Computed values

Bi16PdGe16Te47 (space group P1) | r²SCAN+rVV10 | bulk elastic modulus: 23 GPa
SrPd3AgAu (space group P-6m2) | r2SCAN | bulk elastic modulus: 107 GPa
BaAgInSn2 (space group I4mm) | r2SCAN | bulk elastic modulus: 49 GPa
ordered ZnS0.75Se0.125Te0.125 (space group R3m) | PBEsol | bulk elastic modulus: 71 GPa
Ti2SiN (space group R-3m) | PBEsol | bulk elastic modulus: 183 GPa
C3H10CdCl2O2S (space group Pna21) | r²SCAN+rVV10 | bulk elastic modulus: 14 GPa
YPd8Au2 (space group C2/m) | r2SCAN | bulk elastic modulus: 158 GPa
Ba7Zr(BO3)6 (space group R-3) | r²SCAN+rVV10 | bulk elastic modulus: 68 GPa